Calculated properties

Au4ZrO4 (C2)
functional: r2SCAN meta-GGA
net magnetic moment: 0.00 μB/formula unit

AlTeI (Pnma, No. 62)
functional: r2SCAN meta-GGA
total magnetic moment: 0.00 μB/formula unit

LuNiP (P6_3/mmc, No. 194)
functional: r2SCAN meta-GGA
net magnetic moment: 0.00 μB per formula unit

Hg6Tl (P4/mmm, No. 123)
functional: r2SCAN meta-GGA
total spin moment: 0.00 μB per formula unit

BaGdCuTe3 (Cmcm)
functional: r2SCAN+rVV10
net magnetic moment: 0.00 μB/formula unit

Rb2LiFeF6 (Fm-3m, No. 225)
functional: r2SCAN+U
magnetic moment per formula unit: 0.00 μB

CrRh3 (Pm-3m, No. 221)
functional: HSE06 hybrid DFT
remark: other calculations of this phase find no net moment
total spin moment per formula unit: 1.87 μB

CaSnO3 (calcium stannate) (Imma, No. 74)
functional: r2SCAN meta-GGA
magnetic moment: 0.00 μB per formula unit